Computed values

With r²SCAN+U+rVV10, we obtain for the (101) face of NiTeO₄ (space group P2₁/c, no. 14) (atoms: as cut) a surface semilocal ionisation energy of 7.91 eV and a surface semilocal electron affinity of 6.14 eV.